DFT results

Ca3Cu4O7 (space group Cmmm, #65) by r²SCAN+U -> unit-cell volume 329.0 Å³, number of formula units Z 2, volume per atom 11.75 Å³
CdGa4Sb4Se (space group R3m) by GGA-PBEsol -> unit cell volume (hexagonal axes) 854.2 Å³, number of formula units Z 3
Hf6Cu7Zn16 (space group Fm-3m, #225) by r²SCAN+rVV10 -> cell volume V 1674 Å³, number of formula units Z 4
β-LiAl (space group Fd-3m) by r²SCAN -> conventional cell volume (Z = 8) 255.2 Å³